La2RhPt9 (Cmmm) by DFT (r2SCAN) => bulk resistivity times mean free path along the axis where the product is largest 16.1 ×10⁻¹⁶ Ω m²
CsRbRe2O8 (R-3m) by DFT (r2SCAN) => energy above the convex hull 26 meV per atom, cohesion energy 5.30 eV per atom, density 4.93 g cm⁻³, formation energy per atom including spin-orbit coupling -2.016 eV per atom
Au2InSn, (11-20)-oriented film, about 8 Å thick, orientation given in the ordered crystal's axes, with silver in place of the outermost indium by DFT (LDA) => density of states N(E) averaged over approximately E_F ± 0.2 eV 0.350 states/eV per atom
Y6RuI10 (P-1), (010) face, outermost layer I, subsurface I and YI, from the bulk band edges by r2SCAN+rVV10 => VBM depth below vacuum 4.1 eV
VMoO5F (Pm) by r2SCAN+rVV10 => E_form -2.3 eV per atom
LiY5S8 (I-4) by DFT (r2SCAN) => hole effective mass in the ab plane 0.82 m₀, m*_h,∥c 3.4 m₀
BaAg2SnSe2S2 (C2) by r2SCAN+rVV10 => electron occupation of the 5p subshell per tin atom 2.0, electron occupation of the 4p subshell per selenium atom 4.8, DOS-weighted average of E − E_VBM over occupied Se 4p states -3.38 eV, electron occupation of the 3p subshell per sulfur atom 4.9, DOS-weighted average of E − E_VBM over occupied S 3p states -3.53 eV
amorphous Sn71Ga29 oxide by r2SCAN+rVV10 (remark: a learned potential made the glass) => c_v (harmonic, 500 K) 0.471 J g⁻¹ K⁻¹, c_v (harmonic, 600 K) 0.488 J g⁻¹ K⁻¹